{"compound": "orthorhombic lanthanum aluminum germanide La2AlGe", "space_group": "Amm2", "method": "DFT-r2SCAN", "electrons per atom (filled shells, Ge 4s)": 1.3, "band centre from the Fermi level (filled shells, Ge 4s) [eV]": -8.38, "electrons per atom (filled shells, Ge 4p)": 3.0, "band centre from the Fermi level (filled shells, Ge 4p) [eV]": -2.15}